Calculated properties

At the DFT (r2SCAN) level, Ti2VB6 [P6/mmm] shows a shear modulus of 260 GPa and an E of 591 GPa.

According to DFT (r2SCAN), RbFe2Ni3As2 [R-3m, #166] has a shear modulus of 22 GPa and an E of 61 GPa.

According to DFT (r2SCAN), NiSiP4 [P2/m, #10] has a shear modulus of 79 GPa and an E of 196 GPa.

At the DFT (r2SCAN) level, CsAg2Sb [I41/amd] shows a shear modulus of 5 GPa and an E of 15 GPa.

According to DFT (r2SCAN), NbNi2Zn [Fm-3m, #225] has a shear modulus of 51.2 GPa and an E of 141 GPa.

At the DFT (r2SCAN) level, Mn4AlB4 [Immm] shows a shear modulus of 153 GPa and an E of 345 GPa.

At the r²SCAN+rVV10 level, DyOCl [R-3m, #166] shows a shear modulus of 24 GPa and an E of 60 GPa.

At the DFT (r2SCAN) level, YU4N5 [P4/nmm, #129] (no spin) shows a shear modulus of 84.2 GPa and an E of 224 GPa.

According to r²SCAN+U, CrWO3F3 [R3, #146] has a shear modulus of 52.5 GPa and an E of 103 GPa.

At the DFT (r2SCAN) level, MoZnB [Cmcm] shows a shear modulus of 94 GPa and an E of 241 GPa.

According to r²SCAN+rVV10, Li3Ag9Au4Te8 [C2, #5] has a shear modulus of 14 GPa and an E of 38 GPa.

According to DFT (PBE), β-CrO(OH) [Pmn2_1, #31] has a shear modulus of 101 GPa and an E of 252 GPa.